Formula & Symmetry & Method & Remark & Surface formation energy [J m⁻²] \\
\hline
CuAu5In(20-3) slab & P2_1/m, #11 & r2SCAN & perhaps lowered by a distortion & 0.8 \\